Calculations on InGa3Sb4 in P-4m2 with PET-MAD-S 1.6 (machine-learned potential) yield a unit cell volume of 243.2 Å³ and a number of formula units Z of 1.
Calculations on orthorhombic SnGe7 in No. 38 with optB88-vdW yield a cell volume V of 416.7 Å³ and a number of atoms in the cell of 16.
With r2SCAN, we obtain for orthorhombic TaNi2Ru in No. 63 a unit cell volume (Z = 4) of 205.9 Å³.
With r2SCAN+rVV10, we obtain for CsNaBe2O3 in P-1 a unit cell volume (Z = 2) of 209.4 Å³.
With r2SCAN+D3(BJ), we obtain for triclinic Nb2AgF12 in No. 2 a unit cell volume of 210.4 Å³ and a number of atoms in the cell of 15.
Calculations on hexagonal Cs3Ba4(CO3)3F5 in No. 186 with r2SCAN yield a cell volume V (Z = 2) of 875.0 Å³.
With MACE-MPA-0 (machine-learned potential), we obtain for hexagonal Ta5P6 in No. 193 a unit-cell volume (Z = 2) of 356.7 Å³.
Calculations on cochromite (cobalt chromite) with PET-OMATPES (a learned potential that was trained on r2SCAN), at its own relaxed structure and not DFT's yield a unit cell volume of 580.7 Å³ and a number of atoms in the cell of 56.